Computed values

With r²SCAN+SOC, we obtain for Ru4CuGa5 (P4/mmm) a volume of the conventional unit cell of 134.3 Å³, a number of formula units Z of 1 and a volume per atom of 13.43 Å³. With rev-vdW-DF2, we obtain for monoclinic HfZrV2Se2Te6 (Pm) a volume of the conventional unit cell of 313.3 Å³ and a number of atoms in the cell of 12. With SevenNet-0 (machine-learned potential), we obtain for TiCrSi3C5 (P3m1) a volume of the conventional unit cell (Z = 1) of 108.1 Å³. With PBEsol, we obtain for tetragonal Sc5RhAu4 intermetallic (P4/mmm) a volume of the conventional unit cell of 183.1 Å³, a number of formula units Z of 1 and a volume per atom of 18.31 Å³. Calculations on orthorhombic CrOCl (Pmmn) with r²SCAN+D3 yield a volume of the conventional unit cell of 94.92 Å³ and a number of atoms in the cell of 6. Calculations on ScAl4BN6 (P3m1) with PBEsol yield a volume of the conventional unit cell (12 atoms) of 124.1 Å³ and a volume per atom of 10.35 Å³. Calculations on cubic ZnGa2 intermetallic (Fm-3m) with r²SCAN yield a volume of the conventional unit cell of 215.6 Å³ and a number of formula units Z of 4. With r²SCAN, we obtain for tetragonal EuSn3 intermetallic (P4/mmm) a volume of the conventional unit cell of 107.4 Å³ and a number of formula units Z of 1. With MS0, we obtain for tetragonal Nb2MoZn intermetallic (P4/mmm) a volume of the conventional unit cell (Z = 1) of 64.88 Å³. Calculations on tetragonal HfMn5Ni intermetallic (I4mm) with r²SCAN yield a volume of the conventional unit cell (14 atoms) of 206.9 Å³. With PBEsol, we obtain for rhombohedral Si5C3 (R3m) a volume of the conventional unit cell (hexagonal axes) of 292.4 Å³ and a number of formula units Z of 3. With SevenNet-0 (machine-learned potential), we obtain for Fe5Co3 (Cmmm) a volume of the conventional unit cell (16 atoms) of 181.6 Å³. With r²SCAN, we obtain for rhombohedral Ga (R-3m) a volume of the conventional unit cell (hexagonal axes) of 779.2 Å³, a number of atoms in the cell of 36 and a volume per atom of 21.64 Å³. Calculations on tetragonal GaAlF4 (gallium aluminum fluoride) (P4/mmm) with r²SCAN+rVV10 yield a volume of the conventional unit cell of 79.08 Å³ and a number of atoms in the cell of 6. With SevenNet-l3i5+D3(BJ) (machine-learned potential), we obtain for monoclinic YTaBr4Cl4 (P2) a volume of the conventional unit cell of 308.4 Å³, a number of formula units Z of 1 and a volume per atom of 30.84 Å³. With PBEsol, we obtain for tetragonal Ti3S (titanium sulfide) (P4/nmm) a volume of the conventional unit cell of 126.1 Å³ and a number of atoms in the cell of 8. With PBEsol, we obtain for RuPd2NiSi4 (Pm) a volume of the conventional unit cell of 108.0 Å³ and a number of formula units Z of 1. With r²SCAN, we obtain for Ni12Al11Si (P-3m1) a volume of the conventional unit cell of 279.6 Å³, a number of formula units Z of 1 and a volume per atom of 11.65 Å³. With r²SCAN, we obtain for Ta3P (P42/n) a volume of the conventional unit cell (32 atoms) of 519.4 Å³. With PET-MAD-S 1.6 (machine-learned potential), we obtain for orthorhombic LiAgScAlSe4 (Aem2) a volume of the conventional unit cell (Z = 4) of 817.7 Å³. With PET-OMAD-S (machine-learned potential), we obtain for hexagonal Cd3B2Pb3C2 (P-6m2) a volume of the conventional unit cell of 191.1 Å³, a number of formula units Z of 1 and a volume per atom of 19.11 Å³. With r²SCAN, we obtain for Lu4Cu2O7 (P21/m) a volume of the conventional unit cell of 373.1 Å³ and a number of formula units Z of 2. Calculations on trigonal GaAl2N3 (gallium aluminum nitride) (P-3m1) with PBEsol yield a volume of the conventional unit cell (6 atoms) of 51.95 Å³. With EAM (force field), we obtain for monoclinic WPt5 intermetallic (P2/m) a volume of the conventional unit cell (Z = 1) of 93.26 Å³. With r²SCAN, we obtain for Na2BiSbS4 (Ccc2) a volume of the conventional unit cell (32 atoms) of 762.6 Å³. Calculations on Zr3Ti3W4Te3Se13S4 (P3) with r²SCAN yield a volume of the conventional unit cell of 741.0 Å³ and a number of formula units Z of 1. With HSE06, we obtain for tetragonal TaVIr6Al4 intermetallic (I4/mmm) a volume of the conventional unit cell of 330.4 Å³ and a number of formula units Z of 2. Calculations on rhombohedral NaGd4As3S2 (R-3m) with r²SCAN+rVV10 yield a volume of the conventional unit cell (hexagonal axes) of 1467 Å³ and a number of formula units Z of 6. With optPBE-vdW, we obtain for tetragonal Cs2TeBr4I2 (I4/mmm) a volume of the conventional unit cell of 740.5 Å³ and a number of formula units Z of 2. Calculations on cubic Ni3PdIn8 intermetallic (Pm-3m) with MS-PBEl yield a volume of the conventional unit cell (12 atoms) of 241.2 Å³ and a volume per atom of 20.10 Å³. With revPBE+D3, we obtain for thenardite (Na2SO4) a volume of the conventional unit cell (56 atoms) of 711.8 Å³ and a volume per atom of 12.71 Å³. With r²SCAN, we obtain for triclinic Bi2Hg4TaF12 (bismuth mercury tantalum fluoride) (P1) a volume of the conventional unit cell of 720.9 Å³ and a number of atoms in the cell of 38.